{"compound": "V-Ni-Al compound VNi2Al5", "space_group": "I4/mmm", "method": "r2SCAN", "remark": "metallic, and in good metals electrons carry most of the heat", "bulk over shear modulus": 1.61, "longitudinal sound speed [km/s]": 7.47, "transverse sound speed [km/s]": 4.35, "mean sound speed [km/s]": 4.83, "Debye temperature [K]": 608, "minimum lattice thermal conductivity [W/(m K)]": 1.6}
{"compound": "SrAg2TiS4", "space_group": "I222", "method": "r2SCAN", "bulk over shear modulus": 3.40, "longitudinal sound speed [km/s]": 3.85, "transverse sound speed [km/s]": 1.77, "mean sound speed [km/s]": 1.99, "Debye temperature [K]": 209, "minimum lattice thermal conductivity [W/(m K)]": 0.51}
{"compound": "Ta-Ru-Pt compound TaRu2Pt", "space_group": "P4/mmm", "method": "r2SCAN", "remark": "metallic, and in good metals electrons carry most of the heat", "bulk over shear modulus": 1.73, "longitudinal sound speed [km/s]": 5.74, "transverse sound speed [km/s]": 3.28, "mean sound speed [km/s]": 3.64, "Debye temperature [K]": 442, "minimum lattice thermal conductivity [W/(m K)]": 1.1}
{"compound": "strontium manganese antimonide SrMn4Sb12", "space_group": "Im-3", "method": "r2SCAN", "remark": "metallic, and in good metals electrons carry most of the heat", "bulk over shear modulus": 1.49, "longitudinal sound speed [km/s]": 3.54, "transverse sound speed [km/s]": 2.11, "mean sound speed [km/s]": 2.33, "Debye temperature [K]": 234, "minimum lattice thermal conductivity [W/(m K)]": 0.49}
{"compound": "Hf-Zr-Mn compound HfZrMn4", "space_group": "R3m", "method": "r2SCAN", "remark": "metallic, and in good metals electrons carry most of the heat", "bulk over shear modulus": 0.82, "longitudinal sound speed [km/s]": 4.70, "transverse sound speed [km/s]": 3.20, "mean sound speed [km/s]": 3.49, "Debye temperature [K]": 411, "minimum lattice thermal conductivity [W/(m K)]": 0.97}
{"compound": "BaZn3(BO3)2F2", "space_group": "P-3", "method": "r2SCAN", "bulk over shear modulus": 1.99, "longitudinal sound speed [km/s]": 5.55, "transverse sound speed [km/s]": 3.04, "mean sound speed [km/s]": 3.39, "Debye temperature [K]": 449, "minimum lattice thermal conductivity [W/(m K)]": 1.3}
{"compound": "NaHg", "space_group": "Cmcm", "method": "r2SCAN", "remark": "metallic, and in good metals electrons carry most of the heat", "bulk over shear modulus": 2.61, "longitudinal sound speed [km/s]": 2.08, "transverse sound speed [km/s]": 1.05, "mean sound speed [km/s]": 1.17, "Debye temperature [K]": 119, "minimum lattice thermal conductivity [W/(m K)]": 0.27}
{"compound": "Ag2FeSbO6", "space_group": "P2_1/c", "method": "r²SCAN+U", "bulk over shear modulus": 2.21, "longitudinal sound speed [km/s]": 6.07, "transverse sound speed [km/s]": 3.22, "mean sound speed [km/s]": 3.60, "Debye temperature [K]": 474, "minimum lattice thermal conductivity [W/(m K)]": 1.4}
{"compound": "Na2Sn(OH)6", "space_group": "R-3", "method": "r²SCAN+rVV10", "bulk over shear modulus": 1.53, "longitudinal sound speed [km/s]": 4.65, "transverse sound speed [km/s]": 2.75, "mean sound speed [km/s]": 3.04, "Debye temperature [K]": 432, "minimum lattice thermal conductivity [W/(m K)]": 1.3}
{"compound": "CaNi2Al9", "space_group": "P6/mmm", "method": "r2SCAN", "remark": "metallic, and in good metals electrons carry most of the heat", "bulk over shear modulus": 1.66, "longitudinal sound speed [km/s]": 7.06, "transverse sound speed [km/s]": 4.08, "mean sound speed [km/s]": 4.53, "Debye temperature [K]": 523, "minimum lattice thermal conductivity [W/(m K)]": 1.3}
{"compound": "Pd-Ga-Al compound PdGaAl2", "space_group": "P2_1/m", "method": "r2SCAN", "remark": "metallic, and in good metals electrons carry most of the heat", "bulk over shear modulus": 2.79, "longitudinal sound speed [km/s]": 4.94, "transverse sound speed [km/s]": 2.44, "mean sound speed [km/s]": 2.74, "Debye temperature [K]": 323, "minimum lattice thermal conductivity [W/(m K)]": 0.86}
{"compound": "C13H17BCl2N2", "space_group": "Cc", "method": "r²SCAN+rVV10", "bulk over shear modulus": 2.55, "longitudinal sound speed [km/s]": 3.42, "transverse sound speed [km/s]": 1.73, "mean sound speed [km/s]": 1.94, "Debye temperature [K]": 272, "minimum lattice thermal conductivity [W/(m K)]": 0.84}
{"compound": "In4Se5S", "space_group": "C2/m", "method": "r²SCAN+rVV10", "bulk over shear modulus": 1.91, "longitudinal sound speed [km/s]": 3.77, "transverse sound speed [km/s]": 2.09, "mean sound speed [km/s]": 2.33, "Debye temperature [K]": 237, "minimum lattice thermal conductivity [W/(m K)]": 0.52}
{"compound": "KSbS2", "space_group": "C2/c", "method": "r²SCAN+rVV10", "bulk over shear modulus": 2.29, "longitudinal sound speed [km/s]": 3.21, "transverse sound speed [km/s]": 1.69, "mean sound speed [km/s]": 1.89, "Debye temperature [K]": 183, "minimum lattice thermal conductivity [W/(m K)]": 0.39}
{"compound": "Cs2RbV3F12", "space_group": "P-1", "method": "r²SCAN+U", "bulk over shear modulus": 1.64, "longitudinal sound speed [km/s]": 3.88, "transverse sound speed [km/s]": 2.25, "mean sound speed [km/s]": 2.50, "Debye temperature [K]": 289, "minimum lattice thermal conductivity [W/(m K)]": 0.70}
{"compound": "Y-Ni-Ag compound Y12Ni6Ag", "space_group": "Im-3", "method": "r2SCAN", "remark": "metallic, and in good metals electrons carry most of the heat", "bulk over shear modulus": 2.58, "longitudinal sound speed [km/s]": 3.89, "transverse sound speed [km/s]": 1.97, "mean sound speed [km/s]": 2.21, "Debye temperature [K]": 228, "minimum lattice thermal conductivity [W/(m K)]": 0.52}
{"compound": "barium magnesium antimonide BaMgSb2", "space_group": "I4/mmm", "method": "r²SCAN+rVV10", "remark": "metallic, and in good metals electrons carry most of the heat", "bulk over shear modulus": 1.36, "longitudinal sound speed [km/s]": 3.82, "transverse sound speed [km/s]": 2.33, "mean sound speed [km/s]": 2.57, "Debye temperature [K]": 241, "minimum lattice thermal conductivity [W/(m K)]": 0.47}
{"compound": "C2PN3Cl4", "space_group": "Cmcm", "method": "r²SCAN+rVV10", "bulk over shear modulus": 2.43, "longitudinal sound speed [km/s]": 3.05, "transverse sound speed [km/s]": 1.57, "mean sound speed [km/s]": 1.76, "Debye temperature [K]": 197, "minimum lattice thermal conductivity [W/(m K)]": 0.48}
{"compound": "chromium iron phosphide CrFeP", "space_group": "Pnma", "method": "r2SCAN", "bulk over shear modulus": 1.26, "longitudinal sound speed [km/s]": 7.49, "transverse sound speed [km/s]": 4.65, "mean sound speed [km/s]": 5.13, "Debye temperature [K]": 677, "minimum lattice thermal conductivity [W/(m K)]": 1.8}
{"compound": "Ba3Si2P4", "space_group": "C2/c", "method": "r²SCAN+rVV10", "bulk over shear modulus": 1.74, "longitudinal sound speed [km/s]": 4.64, "transverse sound speed [km/s]": 2.65, "mean sound speed [km/s]": 2.95, "Debye temperature [K]": 288, "minimum lattice thermal conductivity [W/(m K)]": 0.60}
{"compound": "La2Ni4GeSi3", "space_group": "P-4m2", "method": "r2SCAN", "remark": "metallic, and in good metals electrons carry most of the heat", "bulk over shear modulus": 2.11, "longitudinal sound speed [km/s]": 5.54, "transverse sound speed [km/s]": 2.99, "mean sound speed [km/s]": 3.34, "Debye temperature [K]": 392, "minimum lattice thermal conductivity [W/(m K)]": 1.0}
{"compound": "scandium tin silicide Sc5Sn2Si2", "space_group": "Cmce", "method": "r2SCAN", "remark": "metallic, and in good metals electrons carry most of the heat", "bulk over shear modulus": 1.94, "longitudinal sound speed [km/s]": 5.46, "transverse sound speed [km/s]": 3.02, "mean sound speed [km/s]": 3.36, "Debye temperature [K]": 360, "minimum lattice thermal conductivity [W/(m K)]": 0.83}
{"compound": "strontium tin ruthenium oxide Sr4SnRuO8", "space_group": "P4/mmm", "method": "r2SCAN", "remark": "metallic, and in good metals electrons carry most of the heat", "bulk over shear modulus": 1.85, "longitudinal sound speed [km/s]": 6.29, "transverse sound speed [km/s]": 3.53, "mean sound speed [km/s]": 3.92, "Debye temperature [K]": 482, "minimum lattice thermal conductivity [W/(m K)]": 1.3}
{"compound": "Ni3TeO6", "space_group": "R3", "method": "r²SCAN+U", "bulk over shear modulus": 2.10, "longitudinal sound speed [km/s]": 6.84, "transverse sound speed [km/s]": 3.69, "mean sound speed [km/s]": 4.12, "Debye temperature [K]": 561, "minimum lattice thermal conductivity [W/(m K)]": 1.7}